{"compound": "trigonal YScAlN3", "space_group": "P3m1", "system": "-1.6% [1-100] uniaxial strain", "method": "AM05", "computed band gap [eV]": 0.19}